| Crystal | Symmetry | Method | Result |
|---|---|---|---|
| W₂Mo₇Se₅S₆₁ | P1, triclinic | HSE06+D3 | volume of the conventional unit cell (75 atoms) 1778 Å³; volume per atom 23.70 Å³ |
| Sr2Ta5O9 | P4/mmm | r²SCAN | volume of the conventional unit cell (16 atoms) 206.1 Å³ |
| SrTiSiO₅ | C2/c, monoclinic | PBE0 | volume of the conventional unit cell (Z = 4) 387.8 Å³ |
| GdFePO | P4/nmm, tetragonal | r²SCAN | volume of the conventional unit cell (Z = 2) 124.1 Å³ |
| Pb₂TiTaO₆ | P4/mmm, tetragonal | PBEsol | volume of the conventional unit cell 126.3 Å³; number of formula units Z 1 |
| HfSSe | P2/m, monoclinic | PET-OMAD-S+D3(BJ) (machine-learned potential) | volume of the conventional unit cell (6 atoms) 128.8 Å³ |
| IrPtNi₄Si₆ | Pmm2, orthorhombic | r²SCAN | volume of the conventional unit cell 148.8 Å³; number of formula units Z 1 |
| HfTa₂AlC₃ | R3m, rhombohedral | r²SCAN | volume of the conventional unit cell (hexagonal axes, 21 atoms) 261.3 Å³; volume per atom 12.44 Å³ |